Within r²SCAN, the lithium osmium nitride Li6OsN4 (space group P42/nmc) is found to have a computed direct gap E_g^dir of 0.37 eV and a computed SOC-corrected band gap of 0.26 eV.

SrSnF6 (space group R-3) was studied in r²SCAN, where its formation energy equals -3.32 eV/atom.

the Y-Co-Ga compound YCo5Ga7 (space group Imm2) was studied in r²SCAN, where its C11 equals 239 GPa, its C12 equals 87.3 GPa, its C13 equals 69.5 GPa, its C22 equals 232 GPa, its C23 equals 70.7 GPa and its C33 equals 254 GPa.

Within MACE-MPA-0 (machine-learned potential), the lithium zinc gallium oxide LiZn2GaO4 (space group I-42m) is found to have a single-crystal elastic constant C44 of 77.35 GPa, a ν_H of 0.311, an aggregate compressional wave velocity V_P of 6.027 km s⁻¹, a transverse acoustic velocity v_T in polycrystalline form of 3.157 km s⁻¹ and a θ_D from elastic constants of 461.2 K.

Within r2SCAN-L, the Y-Zn-Cu compound Y2Zn2Cu (space group C2/m) is found to have a computed bandgap of 0.00 eV.

Within HSE06, TaOBr2Cl (space group C2/m) is found to have a computed direct gap E_g^dir of 3.48 eV, a computed SOC-corrected band gap of 3.34 eV and a computed direct band gap with SOC of 3.34 eV.

Within r²SCAN, the cesium nickel sulfide Cs2Ni3S4 (space group Fmmm) is found to have a bulk modulus of 25 GPa.

Within r²SCAN, the Yb-Ag-Al compound YbAg3Al2 (space group Cmmm) is found to have a width of the energy range where the principal components of Re ε differ in sign of 0.00 eV and an average interband ε₂ between 800 and 2500 nm of 40.

Within r2SCAN+U, the actinium magnesium vanadium oxide Ac2MgVO6 (space group R-3) is found to have a mean atoms-in-molecules (AIM) charge on Mg of 1.75 e, a mean atoms-in-molecules (AIM) charge on Ac of 2.27 e, a mean atoms-in-molecules (AIM) charge on V of 2.20 e and a mean atoms-in-molecules (AIM) charge on O of -1.42 e.

Within r2SCAN+rVV10, BiPbAgRb2Te4 (space group P3m1) is found to have a net spin moment of 0.00 μ_B/atom.

Within r²SCAN, the random-alloy phase of Ba3V1.8Nb0.2O8 (space group R-3m) is found to have an average vanadium–oxygen nearest-neighbour (NN) separation of 1.71 angstrom and an average niobium–oxygen nearest-neighbour (NN) separation of 1.84 angstrom.

Within r²SCAN, MgHfNi2 (space group P4/mmm) is found to have an absorptive part of the interband relative permittivity at 0.5 eV of 51, an absorptive part of the interband relative permittivity at 0.75 eV of 21, an absorptive part of the interband relative permittivity at 1 eV of 16, an absorptive part of the interband relative permittivity at 1.25 eV of 13, an absorptive part of the interband relative permittivity at 1.5 eV of 9.9 and an absorptive part of the interband relative permittivity at 2 eV of 10.

Within r²SCAN, the hafnium gallium carbide Hf2GaC (space group R3m) is found to have an average volume per atom of 16.3 Å^3/atom.

Within r2SCAN+U, the barium iron ruthenium oxide Ba4FeRuO8 (space group Cmmm) (temperature: 600 K) is found to have an a-axis lattice thermal conductivity of a single 100 nm grain of 2.3 W/(m K), a lattice thermal conductivity along the b axis within a single 100 nm grain of 1.5 W/(m K) and a lattice thermal conductivity along the c axis within a single 100 nm grain of 2.3 W/(m K).

UNa2Te2O10 (space group C2/m) was studied in r²SCAN, where its C46 equals -0.3 GPa.

ZrFe4Si2 (space group P42/mnm) (no spin) was studied in r²SCAN, where its formation energy equals -0.17 eV/atom.

ordered GeSe0.75S0.25 (space group P-1) was studied in Boltzmann equation in r2SCAN+D4, where its off-diagonal fraction κ_OD/κ_L at 300 K (BTE, r2SCAN) equals 3.00 %, its mean κ_lat at T = 300 K obtained by solving the phonon Boltzmann equation with r2SCAN force constants equals 3.88 W/(m K), its average frequency-normalised phonon broadening at 300 K from r2SCAN including dispersion interactions equals 1.0 %, its κ_lat along the lowest-conductivity axis (T = 300 K, BTE, r²SCAN) equals 1.37 W/(m K) and its r2SCAN+rVV10 anisotropy ratio (max/min) of the lattice thermal conductivity at 300 K equals 5.1.

Within r2SCAN+rVV10, LiAsF6·3H2O (space group P63mc) is found to have a shear elastic modulus of 12.8 GPa, an E-modulus of 32.7 GPa, a Poisson ratio of 0.27, a D_calc of 2.65 g/cm3, a bulk modulus of 22.9 GPa and a universal anisotropic index of 0.38.

Within HSE06+SOC, n-type carriers in K2GeF6 (space group P-3m1) is found to have a (PF/τ)_max (300 K) of 3.3 ×10¹⁰ W/(m K² s), a (PF/τ)_max (600 K) of 9.0 ×10¹⁰ W/(m K² s) and a (PF/τ)_max (900 K) of 16 ×10¹⁰ W/(m K² s).

Within r2SCAN+rVV10, the (031) surface plane of nickel boride Ni3B (space group Pnma) (ISPIN = 1) is found to have an E_surf of 2.85 J/m^2.

Within r2SCAN+U, Y2CoS2O14Te2 (space group P-1) is found to have a N_v at 300 K of 4e+20 cm^-3, a separation of the two highest valence bands in the VBM spin channel of 0.15 eV and an absolute energy difference between the majority- and minority-spin VBMs of 0.14 eV.

Rb2Sc2US6 (space group C2/m) was studied in r2SCAN+rVV10, where its E_coh equals 5.11 eV/atom, its D_calc equals 3.84 g/cm3 and its formation energy per atom including spin-orbit coupling equals -1.972 eV/atom.

the Sr-Pt-In compound Sr2Pt2In (space group C2/c) was studied in r2SCAN+D3(BJ)-ATM (remark: doubtful: it includes the strain energy of another functional's geometry), where its formation energy equals -0.93 eV/atom.

ordered ZnS0.6Te0.4 (space group C2) was studied in PBEsol, where its average volume per atom equals 22.3 Å^3/atom.